Simulation summary

| compound | space group | theory | remark | result |
|---|---|---|---|---|
| Rh3CuTe6 | #148 | r2SCAN | - | conventional cell volume (hexagonal axes, Z = 3) 693.9 Å³ |
| CrBa2SbO6 | #225 | PET-OMat-S (machine-learned potential) | - | unit-cell volume 548.2 Å³; number of formula units Z 4 |
| CuAu | #221 | PET-OMat-S (machine-learned potential) | - | unit cell volume 29.78 Å³; number of atoms in the cell 2 |
| C10H5ClSe3 | #2 | rVV10 | - | unit cell volume 528.3 Å³; number of formula units Z 2 |
| SnSi2Se6 | C2 | MACE-MPA-0+D3(BJ) (machine-learned potential) | doubtful: it relaxed to a cell whose proportions differ from the given one's by over 8% | cell volume (18 atoms) 466.7 Å³ |
| HfTiMoCu | P4mm | r2SCAN | - | unit-cell volume (Z = 1) 65.29 Å³ |
| NiPt2Co | #8 | PET-OMat-S (machine-learned potential) | - | cell volume V (8 atoms) 107.1 Å³ |
| CuFeZr3 | #69 | r2SCAN | - | conventional cell volume 736.9 Å³; number of atoms in the cell 40 |
| monoclinic KClO3 | P21/m | r2SCAN | - | cell volume (10 atoms) 170.4 Å³ |
| V3TiB4 | #8 | MACE-MPA-0 (machine-learned potential) | - | unit cell volume 151.7 Å³; number of formula units Z 2; volume per atom 9.482 Å³ |
| SrO4Br2 | Ccce | HSE06+D3 | - | unit cell volume 501.5 Å³; number of formula units Z 4; volume per atom 17.91 Å³ |
| TiSnS2Se2 | P3m1 | rev-vdW-DF2 | - | volume of the conventional unit cell (6 atoms) 138.1 Å³ |
| RuNb2 | #139 | PET-MAD-S 1.6 (machine-learned potential) | - | unit-cell volume (6 atoms) 99.82 Å³ |
| Ag3Ni3Sn2 | P-6m2 | MACE-MPA-0 (machine-learned potential) | - | volume of the unit cell 129.0 Å³; number of formula units Z 1 |
| GaIr2TiLa | #119 | PET-MAD-S 1.6 (machine-learned potential) | - | unit cell volume (10 atoms) 193.2 Å³; volume per atom 19.32 Å³ |
| trigonal tellurium | - | RPBE+D3 | - | conventional cell volume (3 atoms) 101.8 Å³ |